Calculated properties

Within PET-MAD-S 1.6 (machine-learned potential), Cu3AsS4 in P-43m is found to have a conventional cell volume (8 atoms) of 180.0 Å³ and a volume per atom of 22.50 Å³. Within EAM (force field), TaCu5 in P-62m is found to have a conventional cell volume (6 atoms) of 74.20 Å³. ReSbSiO8 in C2221 was studied in r2SCAN+rVV10, where its conventional cell volume (Z = 4) equals 708.4 Å³. Within SCAN, marcasite-type RuP2 in Pnnm is found to have a conventional cell volume (Z = 2) of 86.52 Å³ and a volume per atom of 14.42 Å³. Within r2SCAN+rVV10, Na3MgP2O6N in C2221 is found to have a conventional cell volume (Z = 4) of 618.8 Å³. Within LDA, Cu2HfAs2 in P-3m1 is found to have a conventional cell volume of 80.52 Å³ and a number of atoms in the cell of 5. ordered Hf3Co2Si0.5Ge2.5 in Cm was studied in SOGGA, where its conventional cell volume (32 atoms) equals 489.3 Å³ and its volume per atom equals 15.29 Å³. CaZnC2O6 in R-3 was studied in SevenNet-0 (machine-learned potential), where its conventional cell volume (hexagonal axes) equals 335.4 Å³, its number of formula units Z equals 3 and its volume per atom equals 11.18 Å³.